When Ni3Be2Si2 (space group R-3m) is calculated with DFT-PBEsol, the calculated energy gap is 0.00 eV. When hexagonal NiTe is calculated with r2SCAN+rVV10, the average DOS within approximately ±0.2 eV of the Fermi level is 0.585 states/eV per atom and the mean Fermi velocity ⟨v_F⟩ is 4.972 10⁵ m/s. We ran PBE-D3 on GeH(OEt)3, 200 °C and found that its reaction energy on the oxide surface is -0.15 eV, its decimal logarithm of the selectivity in favour of oxide is 1.25, its log10 of the exposure required to coat the hole, in Pa·s is 5.22 and its log10 fractional coverage, slower-reacting surface is -0.80. We ran r2SCAN+rVV10 on NaLiS (space group P4/nmm) and found that its density is 2.00 g/cm3, its energy relative to competing phases is -16 meV atom⁻¹ and its E_coh per atom is 3.35 eV per atom.